Simulation summary

Sr<sub>3</sub>AsP [P2<sub>1</sub>/c]; r2SCAN+rVV10; 11 component of the elastic stiffness tensor in Voigt notation 88.2 GPa; 12 component of the elastic stiffness tensor in Voigt notation 25.0 GPa; 13 component of the elastic stiffness tensor in Voigt notation 22.9 GPa; 22 component of the elastic stiffness tensor in Voigt notation 66.6 GPa; 23 component of the elastic stiffness tensor in Voigt notation 17.1 GPa; 33 component of the elastic stiffness tensor in Voigt notation 60.5 GPa
Ba2Pt4CuAs3 [P-4m2]; r²SCAN; N(E<sub>F</sub>) including spin-orbit coupling 0.46 per eV per atom
NbRu<sub>2</sub>Al<sub>3</sub> [P4/mmm]; WC; cell volume per atom 14.4 Å^3/atom
Cs<sub>2</sub>SrZn<sub>3</sub>F<sub>12</sub> [R-3m]; r²SCAN; ΔE<sub>f</sub> -2.72 eV atom⁻¹
ordered Ta<sub>0.5</sub>Nb<sub>1.5</sub>GaB [P3m1]; r²SCAN; ρλ product along the least favorable axis 25.9 ×10⁻¹⁶ Ω m²
Sr2CuF6 [Cmce], at 300 K; r²SCAN; Λ<sub>median</sub> of heat-carrying phonons 14 nm; median group velocity of heat-carrying phonons 2.4 km s⁻¹; median τ<sub>ph</sub> (heat carriers) 4.8 ps
LaBiSe3 [P21/m], at 300 K; r2SCAN+rVV10; upper cut-off frequency enclosing 50% of the integrated spectral thermal conductivity κ(ω) 32 cm-1; upper cut-off frequency enclosing 90% of the integrated spectral thermal conductivity κ(ω) 114 cm-1
TiPt<sub>2</sub>Al [P4/mmm], -1% biaxial strain in the (001) plane; HISS; density of states within about 0.4 eV of the Fermi energy 0.356 states/eV per atom
La<sub>8</sub>Ir<sub>3</sub>PTe<sub>4</sub> [R-3m]; r2SCAN+rVV10; average Bader charge of La 1.55 e; average Bader charge of Ir -1.88 e; average Bader charge of P -1.75 e; average Bader charge of Te -1.26 e
YZrP<sub>2</sub> [P4/mmm]; r²SCAN; Y 4d orbital occupancy per atom 2.2; Zr 4d orbital occupancy per atom 2.9; centre of gravity of the occupied Zr 4d states with respect to the Fermi energy -3.28 eV; P 3p orbital occupancy per atom 3.9; centre of gravity of the occupied P 3p states with respect to the Fermi energy -3.50 eV
WVS3Se [P3m1]; r2SCAN+rVV10; ΔE<sub>f</sub> -0.96 eV atom⁻¹
LuWO<sub>4</sub> [P2/c]; r2SCAN+U; theoretical E<sub>g</sub>^dir 1.59 eV; theoretical E<sub>gap</sub> with SO coupling 1.53 eV